Crystal; Space group; Case; Theory; Remark; Result
AsILi₆O₅; F4̄3m; -; DFT-r2SCAN; -; volume 12.0 Å³/atom
Ga₂NiV; P4/mmm; -; DFT-r2SCAN; -; energy of formation -0.31 eV/atom
NbPSc; Pnma; -; DFT-r2SCAN; metallic, and in good metals electrons carry most of the heat; "bulk over shear modulus 1.54; longitudinal sound speed 7.10 km/s; transverse sound speed 4.19 km/s; mean sound speed 4.64 km/s; Debye temperature 537 K; minimum lattice thermal conductivity 1.3 W/(m K)"
NiPt₂; I4/mmm; (100) surface plane, 4.1 Å thick film; PBEsol+DMFT; -; "largest lasting moment of a d shell in the paramagnet 0.767 μB; largest instantaneous moment of a d shell 1.086 μB"
Se₆TeTi₂; C2/m; electron transport; r²SCAN+SOC; The undoped crystal's own electrons and holes change the coefficient by 10 μV/K or more up to 10¹⁹ per cm³ at 300 K, up to 10²⁰ at 600 K and up to 10²¹ at 900 K, and the second set's often at heavier doping and lower temperature too. Those values, of which some even have their sign reversed, hang on the gap, and on giving electrons and holes the same relaxation time. r2SCAN usually makes a gap too narrow. HSE06 gives these bands a gap of 0.38 eV; highest power factor over relaxation time (with a coefficient of at least 100 microvolt per K, 300 K) 17 ×10¹⁰ W/(m K² s)
KTl; P6₃/mmc; -; DFT-r2SCAN; -; "interband ε2 (0.5 eV) 42; interband ε2 (0.75 eV) 35; interband ε2 (1 eV) 20; interband ε2 (1.25 eV) 24; interband ε2 (1.5 eV) 30; interband ε2 (2 eV) 13"
PtNi3O6; R3; +1% biaxial strain in the (0001) plane; DFT-HSE06; -; calculated band gap 1.80 eV
MnO₆Ta₂; Pbcn; -; r²SCAN+U; -; "electron mass (along a) 0.90 m_e; electron mass (along c) 4.5 m_e"
HfLu₇O₃₂W₈; P1; -; r²SCAN+U; -; "density 10.05 g/cm³; energy above competing phases 25 meV/atom"
AsBr₂Cl₄K₂Na; I4/mmm; -; DFT-r2SCAN; -; mean electron mass 0.54 m_e
AuH₅K₂; I4mm; -; PBEsol+D3; -; energy of formation -0.25 eV/atom
CoCuGe₂Y; I4̄m2; -; DFT-r2SCAN; -; "resistivity times mean free path along worst axis 19.6 ×10⁻¹⁶ Ω m²; spin polarisation of current 47 %"
Al₂Au₅Zn₅; R3̄m; -; DFT-r2SCAN; -; "shear modulus 17.4 GPa; Young's modulus 49.5 GPa; Poisson ratio 0.42; density 11.5 g/cm³; hydrostatic bulk modulus 108 GPa; universal anisotropy index 17"
Ca₂LaO₆Ta; C2/m; under +1.12% shear between [100] and [010]; DFT-r2SCAN; without LO-TO splitting; top optical phonon 774 cm-1
Cu₅O₁₂P₂; P1̄; -; DFT-r2SCAN; -; "electron mass (at 48° from the normal to the bc plane) 3.3 m_e; electron mass (at 30° from the normal to the ac plane) 5.4 m_e; electron mass (at 42° from a) 11 m_e"
C₂₆H₃₄I₂N₆Ni; P1̄; -; r²SCAN+rVV10; -; "electrons per atom (filled shells, N 2p) 2.6; band centre from the valence band top (filled shells, N 2p) -6.24 eV; electrons per atom (filled shells, H 1s) 0.7; band centre from the valence band top (filled shells, H 1s) -6.18 eV; electrons per atom (filled shells, Ni 3d) 8.8; band centre from the valence band top (filled shells, Ni 3d) -0.87 eV"
AlSb(110) [F4̄3m] with a Ti₂AlN(101̄0) [P6₃/mmc] overlayer; -; -; r²SCAN+rVV10; this method failed a lab check: work of separation; work of separation 1.06 J/m²
Ni₉Pd₂₂Tc₃₃; P6̄m2; -; DFT-r2SCAN; -; "density 11.44 g/cm³; energy above competing phases 37 meV/atom; cohesive energy 5.35 eV/atom; states at Fermi level 0.79 per eV per atom"
Ga₂In₅Sb₇; R3m; -; DFT-HSE06; -; calculated smallest direct gap 0.157 eV
MnS₄Y₂; Cmc2₁; -; DFT-HSE06; -; net moment 0.00 μB/atom
Cs₂I₆Li₂Sn; C2/m; -; r²SCAN+rVV10; -; "energy above hull 75 meV/atom; cohesive energy 2.78 eV/atom; density 3.97 g/cm³; formation energy with spin-orbit coupling -1.219 eV/atom"
CoLa₆PdRh₂; R3; -; DFT-r2SCAN; -; "field gradient Vzz (Co) -2.10 ×10²¹ V/m²; field gradient's asymmetry (Co) 0.00; quadrupole coupling size (Co) 21.4 MHz; highest NQR line (Co) 4.58 MHz; field gradient Vzz (Pd) -6.43 ×10²¹ V/m²; field gradient's asymmetry (Pd) 0.00"
ZnGa₂O₄(100) [Fd3̄m] deposited on Ba₂PbO₄(001) [I4/mmm]; -; -; r²SCAN+rVV10 with HSE06 band edges; -; "valence offset (film less substrate) -2.41 eV; conduction offset (film less substrate) -0.402 eV"
ScRuZn2; I4/mmm; -; DFT-r2SCAN; -; "elastic constant (C11) 172 GPa; elastic constant (C12) 137 GPa; elastic constant (C13) 109 GPa; elastic constant (C33) 180 GPa; elastic constant (C44) 94.8 GPa; elastic constant (C66) 47.1 GPa"